Calculated properties

Ge2Sn2Se3Te (No. 99) by hybrid DFT (HSE06) -> computed direct band gap 0.587 eV